Computed values

formula & symmetry & theory & result \\
\hline
CoCaO$_3$ & P$\bar{1}$, no. 2 & r2SCAN+U & mean Bader effective charge Q$_B$ of Ca 1.64 e; mean Bader effective charge Q$_B$ of Co 1.61 e; mean Bader effective charge Q$_B$ of O -1.08 e \\
Bi$_3$InBa$_3$ & P6$_3$/m, no. 176 & r2SCAN+rVV10 & mean Bader effective charge Q$_B$ of Ba 1.30 e; mean Bader effective charge Q$_B$ of In 0.16 e; mean Bader effective charge Q$_B$ of Bi -1.35 e \\
Rb5F6 & C2/m & r²SCAN & mean Bader effective charge Q$_B$ of Rb 0.90 e; mean Bader effective charge Q$_B$ of F -0.75 e \\
Ir$_6$Ru$_5$Mn & Cmmm, no. 65 & r²SCAN & mean Bader effective charge Q$_B$ of Mn 0.93 e; mean Bader effective charge Q$_B$ of Ru 0.24 e; mean Bader effective charge Q$_B$ of Ir -0.35 e \\